Computed values

Formula & Space group & Theory & Unit-cell volume (8 atoms) [Å³] \\
\hline
LaPtGeSi & P21/m & r2SCAN meta-GGA & 162.8 \\